Computed values

crystal, space group, theory, remark, result
SnGe6Pb, #6, PBE, -, unit cell volume (Z = 1) 222.0 Å³; volume per atom 27.74 Å³
BaAl2Ga2O7, #176, r2SCAN+rVV10+SOC, -, volume of the unit cell (24 atoms) 291.4 Å³
Pb3SeTe2, #139, PBEsol, -, unit cell volume (Z = 2) 381.6 Å³
HfSnSe4, #82, PET-OMAD-S (machine-learned potential), -, unit cell volume (12 atoms) 366.4 Å³; volume per atom 30.53 Å³
AlGeBi, #9, r2SCAN+rVV10, -, unit cell volume (Z = 8) 688.8 Å³
Cr2VS4, #12, r2SCAN, -, volume of the unit cell (Z = 2) 234.8 Å³
Li6SrCa6, #71, r2SCAN, -, volume of the unit cell 893.6 Å³; number of formula units Z 2; volume per atom 34.37 Å³
YO(NO3), Pcca, r2SCAN+rVV10, -, volume of the conventional unit cell (24 atoms) 272.9 Å³; volume per atom 11.37 Å³
In2SnO4, #19, r2SCAN+rVV10, -, volume of the unit cell (28 atoms) 379.1 Å³; volume per atom 13.54 Å³
Al6As5Sb, Pmm2, PET-OMat-S+D3(BJ) (machine-learned potential), -, unit cell volume (12 atoms) 285.0 Å³
SrSbP, #129, r2SCAN, -, volume of the conventional unit cell (Z = 2) 174.4 Å³
1T-NbTe2, -, vdW-DF2, -, unit-cell volume 94.17 Å³; number of atoms in the cell 3
filled skutterudite ThFe4P12, -, r2SCAN, -, volume of the unit cell 471.2 Å³; number of formula units Z 2
HfSiO4, #216, r2SCAN, -, unit-cell volume 548.3 Å³; number of formula units Z 4
LaZn3, #63, PBE, -, cell volume V (16 atoms) 329.0 Å³
PtGeS, #198, r2SCAN+rVV10, -, unit cell volume (Z = 4) 203.4 Å³
ZrTa2Nb3N6, #6, PBEsol, -, unit cell volume (12 atoms) 127.6 Å³; volume per atom 10.63 Å³
CaNiBN, P4/nmm, r2SCAN+rVV10, -, cell volume (Z = 2) 92.40 Å³
CsGeBrI2, #25, optB88-vdW, -, cell volume V (10 atoms) 393.1 Å³
HgCd3Se4, R3m, Stillinger-Weber (force field), -, cell volume (hexagonal axes) 667.2 Å³; number of formula units Z 3
Sc3RuC4, #71, PBEsol, -, cell volume 179.6 Å³; number of atoms in the cell 16
Rb2PtC2, #164, r2SCAN, -, volume of the conventional unit cell (Z = 1) 131.5 Å³; volume per atom 26.30 Å³
Sr2RhAuAl4, #38, r2SCAN, -, unit cell volume (16 atoms) 362.6 Å³
Ba2PCl, #166, PBEsol, -, unit cell volume (hexagonal axes) 407.1 Å³; number of formula units Z 3; volume per atom 33.92 Å³
YCuAl, #189, SevenNet-l3i5 (machine-learned potential), -, unit cell volume 172.8 Å³; number of atoms in the cell 9
NbMoW2Se8, #25, r2SCAN+D3(BJ), -, volume of the unit cell 249.5 Å³; number of atoms in the cell 12
Ag2SnSe3, #36, HSE06, -, volume of the conventional unit cell 677.1 Å³; number of formula units Z 4
Co3AgCu2Au2, #160, PBEsol, -, cell volume (hexagonal axes) 319.1 Å³; number of atoms in the cell 24; volume per atom 13.30 Å³
Hf3PdCoNiAl3, #174, PBEsol, -, cell volume 141.2 Å³; number of formula units Z 1
Sc2HfIn3, P4/mmm, r2SCAN, -, unit cell volume (6 atoms) 131.1 Å³; volume per atom 21.86 Å³
orthorhombic OsB2, #59, TPSS, -, unit cell volume 54.93 Å³; number of formula units Z 2; volume per atom 9.155 Å³
Rh4Ni, R-3m, HSE06, doubtful, "unit cell volume (hexagonal axes, 15 atoms) 199.2 Å³"